DFT results

crystal & symmetry & method & result \\
\hline
Co$_8$Ni$_4$As$_4$P & I4/m, #87 & DFT-PBE & unit-cell volume (34 atoms) 397.5 Å³ \\
Na$_2$AgCuF$_8$ & P$\bar{1}$, #2 & DFT (r2SCAN) & unit cell volume (12 atoms) 164.6 Å³ \\
Ti5Ru3 & Im-3m & hybrid DFT (HSE06) & unit cell volume (Z = 2) 237.6 Å³ \\
CoAl$_4$Ni$_2$Cu & P4mm, #99 & hybrid DFT (HSE06) & conventional cell volume 96.87 Å³; number of atoms in the cell 8 \\
ZrGe & F$\bar{4}$3m, #216 & SOGGA & unit cell volume (8 atoms) 220.1 Å³ \\
EuTi4O9 & Pmmn & PBE+U & volume of the conventional unit cell (Z = 2) 374.1 Å³ \\
Ga$_2$TeSe & Fmmm, #69 & PET-OMAD-S (machine-learned potential) & volume of the conventional unit cell (32 atoms) 780.7 Å³; volume per atom 24.40 Å³ \\
TiHfCr$_4$ & F$\bar{4}$3m, #216 & hybrid DFT (HSE06) & unit cell volume 329.5 Å³; number of formula units Z 4 \\